DFT results

Pd8Au2As (P4/mmm, tetragonal) by r2SCAN => Pd 4d projected DOS at the Fermi level (states/eV per Pd atom) 0.70, Au 5d projected DOS at the Fermi level (states/eV per Au atom) 0.24, As 4s projected DOS at the Fermi level (states/eV per As atom) 0.078, As 4p projected DOS at the Fermi level (states/eV per As atom) 0.37
Pd3Te2 (Ibam, orthorhombic) by r2SCAN => Pd 4d projected DOS at the Fermi level (states/eV per Pd atom) 0.46, Te 5s projected DOS at the Fermi level (states/eV per Te atom) 0.055, Te 5p projected DOS at the Fermi level (states/eV per Te atom) 0.64
K4UNp3S8 (R-3m, rhombohedral) by r2SCAN+rVV10 => U 6d projected DOS at the Fermi level (states/eV per U atom) 0.020, U 5f projected DOS at the Fermi level (states/eV per U atom) 0.59, Np 6d projected DOS at the Fermi level (states/eV per Np atom) 0.021, Np 5f projected DOS at the Fermi level (states/eV per Np atom) 0.022, S 3p projected DOS at the Fermi level (states/eV per S atom) 0.008
Pd2PtAu (R3m, rhombohedral) by r2SCAN => Pd 4d projected DOS at the Fermi level (states/eV per Pd atom) 1.24, Pt 5d projected DOS at the Fermi level (states/eV per Pt atom) 1.52, Au 5d projected DOS at the Fermi level (states/eV per Au atom) 0.17
BiOTeSe2 (P4/nmm, tetragonal) by r2SCAN => Bi 6s projected DOS at the Fermi level (states/eV per Bi atom) 0.005, Bi 6p projected DOS at the Fermi level (states/eV per Bi atom) 0.015, O 2p projected DOS at the Fermi level (states/eV per O atom) 0.010, Te 5s projected DOS at the Fermi level (states/eV per Te atom) 0.023, Te 5p projected DOS at the Fermi level (states/eV per Te atom) 0.33, Se 4p projected DOS at the Fermi level (states/eV per Se atom) 0.15
YSc2AlN (P4/mmm, tetragonal) by r2SCAN => Y 4d projected DOS at the Fermi level (states/eV per Y atom) 0.59, Sc 3d projected DOS at the Fermi level (states/eV per Sc atom) 0.80, Al 3p projected DOS at the Fermi level (states/eV per Al atom) 0.015, N 2p projected DOS at the Fermi level (states/eV per N atom) 0.022
CaNiCu (Cm) by r2SCAN => Ca 3d projected DOS at the Fermi level (states/eV per Ca atom) 0.27, Ni 3d projected DOS at the Fermi level (states/eV per Ni atom) 0.64, Cu 3d projected DOS at the Fermi level (states/eV per Cu atom) 0.082
YAg6Ge2 (P4/mmm, tetragonal) by r2SCAN => Y 4d projected DOS at the Fermi level (states/eV per Y atom) 0.63, Ag 4d projected DOS at the Fermi level (states/eV per Ag atom) 0.048, Ge 4s projected DOS at the Fermi level (states/eV per Ge atom) 0.059, Ge 4p projected DOS at the Fermi level (states/eV per Ge atom) 0.32
La5PdSn2 (Pbam, orthorhombic) by r2SCAN => La 5d projected DOS at the Fermi level (states/eV per La atom) 0.87, La 4f projected DOS at the Fermi level (states/eV per La atom) 0.071, Pd 4d projected DOS at the Fermi level (states/eV per Pd atom) 0.12, Sn 5s projected DOS at the Fermi level (states/eV per Sn atom) 0.006, Sn 5p projected DOS at the Fermi level (states/eV per Sn atom) 0.19
Ca5MgGa4 (P4/mmm) by r2SCAN => Ca 3d projected DOS at the Fermi level (states/eV per Ca atom) 0.37, Ga 4s projected DOS at the Fermi level (states/eV per Ga atom) 0.040, Ga 4p projected DOS at the Fermi level (states/eV per Ga atom) 0.51
MnCo (Cm) by r2SCAN => Mn 3d projected DOS at the Fermi level (states/eV per Mn atom) 0.27, Co 3d projected DOS at the Fermi level (states/eV per Co atom) 0.52
Y7CuS5 (Cmcm) by r2SCAN => Y 4d projected DOS at the Fermi level (states/eV per Y atom) 0.77, Cu 3d projected DOS at the Fermi level (states/eV per Cu atom) 0.14, S 3p projected DOS at the Fermi level (states/eV per S atom) 0.073
La2Ir4ZnSb3 (P-4m2, tetragonal) by r2SCAN => La 5d projected DOS at the Fermi level (states/eV per La atom) 0.58, La 4f projected DOS at the Fermi level (states/eV per La atom) 0.083, Ir 5d projected DOS at the Fermi level (states/eV per Ir atom) 0.37, Zn 3d projected DOS at the Fermi level (states/eV per Zn atom) 0.012, Sb 5s projected DOS at the Fermi level (states/eV per Sb atom) 0.019, Sb 5p projected DOS at the Fermi level (states/eV per Sb atom) 0.21
BaPdSnSi2 (I4mm) by r2SCAN => Ba 5d projected DOS at the Fermi level (states/eV per Ba atom) 0.21, Pd 4d projected DOS at the Fermi level (states/eV per Pd atom) 0.20, Sn 5s projected DOS at the Fermi level (states/eV per Sn atom) 0.031, Sn 5p projected DOS at the Fermi level (states/eV per Sn atom) 0.29, Si 3p projected DOS at the Fermi level (states/eV per Si atom) 0.37
La3Ni8In (R3m, rhombohedral) by r2SCAN => La 5d projected DOS at the Fermi level (states/eV per La atom) 0.43, La 4f projected DOS at the Fermi level (states/eV per La atom) 0.059, Ni 3d projected DOS at the Fermi level (states/eV per Ni atom) 0.51, In 5s projected DOS at the Fermi level (states/eV per In atom) 0.033, In 5p projected DOS at the Fermi level (states/eV per In atom) 0.51
SrGa2Sn2 (I4/mmm, tetragonal) by r2SCAN => Sr 4d projected DOS at the Fermi level (states/eV per Sr atom) 0.20, Ga 4s projected DOS at the Fermi level (states/eV per Ga atom) 0.058, Ga 4p projected DOS at the Fermi level (states/eV per Ga atom) 0.21, Sn 5s projected DOS at the Fermi level (states/eV per Sn atom) 0.060, Sn 5p projected DOS at the Fermi level (states/eV per Sn atom) 0.33
Ti3FeRh4 (C2/m, monoclinic) by r2SCAN => Ti 3d projected DOS at the Fermi level (states/eV per Ti atom) 0.70, Fe 3d projected DOS at the Fermi level (states/eV per Fe atom) 1.04, Rh 4d projected DOS at the Fermi level (states/eV per Rh atom) 0.29
EuCoAs2 (Cmcm) by r2SCAN => Eu 5d projected DOS at the Fermi level (states/eV per Eu atom) 0.26, Eu 4f projected DOS at the Fermi level (states/eV per Eu atom) 0.78, Co 3d projected DOS at the Fermi level (states/eV per Co atom) 0.92, As 4s projected DOS at the Fermi level (states/eV per As atom) 0.043, As 4p projected DOS at the Fermi level (states/eV per As atom) 0.27
Mg2Pd2CuZn5 (P4/mbm, tetragonal) by r2SCAN => Pd 4d projected DOS at the Fermi level (states/eV per Pd atom) 0.13, Cu 3d projected DOS at the Fermi level (states/eV per Cu atom) 0.099, Zn 3d projected DOS at the Fermi level (states/eV per Zn atom) 0.006
CePt3B (P4mm, tetragonal) by r2SCAN => Ce 5d projected DOS at the Fermi level (states/eV per Ce atom) 0.21, Ce 4f projected DOS at the Fermi level (states/eV per Ce atom) 1.59, Pt 5d projected DOS at the Fermi level (states/eV per Pt atom) 0.081, B 2p projected DOS at the Fermi level (states/eV per B atom) 0.11
MoMnCo2 (P4/mmm, tetragonal) by r2SCAN => Mo 4d projected DOS at the Fermi level (states/eV per Mo atom) 1.24, Mn 3d projected DOS at the Fermi level (states/eV per Mn atom) 0.42, Co 3d projected DOS at the Fermi level (states/eV per Co atom) 0.36
CaIr2Si2 (I4/mmm, tetragonal) by r2SCAN => Ca 3d projected DOS at the Fermi level (states/eV per Ca atom) 0.21, Ir 5d projected DOS at the Fermi level (states/eV per Ir atom) 0.21, Si 3p projected DOS at the Fermi level (states/eV per Si atom) 0.17
PdCu2Ga2 (C2/m, monoclinic) by r2SCAN => Pd 4d projected DOS at the Fermi level (states/eV per Pd atom) 0.15, Cu 3d projected DOS at the Fermi level (states/eV per Cu atom) 0.086, Ga 4s projected DOS at the Fermi level (states/eV per Ga atom) 0.061, Ga 4p projected DOS at the Fermi level (states/eV per Ga atom) 0.31
Ni4RuAl5 (P4/mmm, tetragonal) by r2SCAN => Ni 3d projected DOS at the Fermi level (states/eV per Ni atom) 0.55, Ru 4d projected DOS at the Fermi level (states/eV per Ru atom) 0.66, Al 3p projected DOS at the Fermi level (states/eV per Al atom) 0.23